Task: estimate the r²SCAN+rVV10 result for neutral Te(i) in monoclinic Nb3WSeTe7 (Cm) (36-atom simulation cell).
Answer: largest host-atom relaxation distance 1.717 Å

Q: What does r²SCAN give for the (100) facet of tetragonal MgHf2Pt2 intermetallic (P4/mbm) (terminated by Mg over Pt and, on the other side, terminated by Pt over Hf)?
A: The averaged surface energy E_surf is 1.78 J/m2 and the azimuthally averaged mean surface stress (tensile > 0) is 0.9 N/m.

Q: What does GGA-PBEsol give for Mn3CoGa4 (P4/mmm) (+2% biaxial strain in the (110) plane)?
A: The lattice parameter a is 2.723 Å, the lattice parameter c is 13.89 Å, the volumetric mass density is 8.109 g/cm³, the average nearest-neighbour interatomic distance is 2.546 Å, the minimum first-shell coordination distance d_min of Ga is 2.455 Å and the maximum first-shell Ga–neighbour separation r_max is 2.723 Å.

Q: What does r²SCAN give for neutral Vac(Co) in trigonal Hf2CoCu3Al2 intermetallic (P3m1) (32-atom simulation cell)?
A: The DOS near E_F (about ±0.4 eV) is 0.469 states/eV per atom.

Q: What does HSE give for rhombohedral zinc lead hydride (ZnPbH6) (R-3m) (lattice fixed to that of NiPbH6)?
A: The theoretical band gap E_g is 0.00 eV.

Task: estimate the r²SCAN result for tetragonal MgZrPd2Bi2 intermetallic (I-42d).
Answer: EFG V_zz (Mg) 0.09 ×10²¹ V/m², Mg-site field-gradient asymmetry parameter 0.00, unsigned quadrupole coupling constant (QCC) of Mg 0.412 MHz, highest-frequency Mg NQR line 0.124 MHz, EFG V_zz (Bi) -18.5 ×10²¹ V/m² and Bi-site field-gradient asymmetry parameter 0.70

Q: What does r²SCAN give for orthorhombic HfVCo intermetallic (Amm2)?
A: The number of 5d electrons per hafnium atom in filled states is 3.2, the Hf 5d-band center vs. E_F (occupied states) is -2.08 eV, the number of 3d electrons per vanadium atom in filled states is 4.0, the V 3d-band center vs. E_F (occupied states) is -1.59 eV, the number of 3d electrons per cobalt atom in filled states is 7.8 and the Co 3d-band center vs. E_F (occupied states) is -2.12 eV.

Q: What does r²SCAN+U give for monoclinic NiTe2O5 (C2/c)?
A: The net magnetic moment μ is 0.00 μB per atom.

Task: estimate the r²SCAN result for monoclinic Mg8In2Sn intermetallic (C2/m).
Answer: ε″ (interband, 3 eV) 6.2 and ε″ (interband, 5 eV) 1.2

Q: What does r²SCAN give for tetragonal strontium cobalt silicide (SrCo4Si6) (I-42m)?
A: The modulus of elasticity in shear is 70.6 GPa, the Young's modulus E is 183 GPa, the Poisson coefficient is 0.30, the volumetric mass density is 5.29 g/cm³, the modulus of hydrostatic compression is 150 GPa and the elastic anisotropy (universal index) is 4.6.

Task: estimate the r²SCAN+rVV10 result for orthorhombic Cu2SiSe2S (Cmc2_1).
Answer: bulk modulus 81 GPa

Task: estimate the r²SCAN result for triclinic Mg2Pd6BAs (P-1).
Answer: number of 4d electrons per palladium atom in filled states 9.3, Pd 4d-band center vs. E_F (occupied states) -3.33 eV, number of 2p electrons per boron atom in filled states 2.4, B 2p-band center vs. E_F (occupied states) -4.94 eV, number of 4s electrons per arsenic atom in filled states 1.6 and As 4s-band center vs. E_F (occupied states) -12.22 eV

Q: What does MGGAC give for LaZnSi (Cmcm)?
A: The theoretical band gap E_g is 0.00 eV.

Q: What does r²SCAN give for tetragonal calcium nickel ruthenium silicide (Ca2NiRuSi2) (P-4m2)?
A: The ε″ (interband, 0.5 eV) is 27, the ε″ (interband, 0.75 eV) is 18, the ε″ (interband, 1 eV) is 25, the ε″ (interband, 1.25 eV) is 25, the ε″ (interband, 1.5 eV) is 26 and the ε″ (interband, 2 eV) is 13.

Task: estimate the HSE result for rhombohedral ordered Zn0.5Hg0.5AsP (R3m) (superlattice, 2/2 stacking).
Answer: theoretical band gap E_g 0.00 eV

Q: What does r²SCAN give for monoclinic Al2Ge2O7 (P2_1/c)?
A: The static k value is 9.4.

Q: What does r²SCAN+U give for InCrO3 (R-3) (at 300 K)?
A: The frequency ω at which the normalized cumulative κ_L of 100 nm grains reaches 50% is 95 cm^-1 and the frequency ω at which the normalized cumulative κ_L of 100 nm grains reaches 90% is 249 cm^-1.

Task: estimate the r²SCAN result for N substituting for S (site 2 of 8) in BeCdZn2S4 (Cm) (3.12% N).
Answer: lattice parameter a 25.16 Å, b-axis length 3.757 Å, lattice parameter c 6.546 Å, average distance from the dopant site to its 4 nearest neighbors 1.956 Å and change in average atomic volume -1.865 %

Task: estimate the r²SCAN with HSE06 band edges result for Bi(i) in sillenite Bi12TiO20 (remark: further charges may be stable).
Answer: E(+/3+) - E_VBM 2.50 eV and E_CBM - E(+/3+) 1.03 eV

Task: estimate the r²SCAN result for monoclinic sodium titanium oxide (Na2TiO3) (C2/c).
Answer: RMS atomic displacement (Na, a axis, 298 K) 0.092 Å, b-axis RMS displacement of Na at 298 K 0.114 Å, √⟨u_c²⟩ of Na at 298 K 0.102 Å, RMS atomic displacement (Ti, a axis, 298 K) 0.078 Å, b-axis RMS displacement of Ti at 298 K 0.081 Å and √⟨u_c²⟩ of Ti at 298 K 0.066 Å

Q: What does GGA-PBEsol give for NaLiB2C2 (P-6m2) (+1% uniaxial strain along [0001])?
A: The strain energy is 0.470 meV/atom and the uniaxial normal stress (compression negative) is 2.007 GPa.

Task: estimate the r²SCAN+rVV10 result for a NdOBr(001)/Se(10-10) stack.
Answer: work of separation 0.19 J/m2, minimum distance across the interface d_min 3.48 Å and interfacial dipole -0.03 eV

Q: What does r²SCAN+rVV10 give for a-B0.57Mg0.31Si0.12O1.405 (remark: a learned potential made the glass)?
A: The longitudinal speed of sound is 5.94 km/s and the transverse sound velocity v_t is 3.22 km/s.

Task: estimate the PET-MAD-S 1.6 (machine-learned potential) result for rock-salt hafnium mononitride (Fm-3m) (uniaxial strain ∥ [111]: +2.4%, transverse dimensions constant).
Answer: strain energy 6.849 meV/atom and uniaxial normal stress (compression negative) 7.890 GPa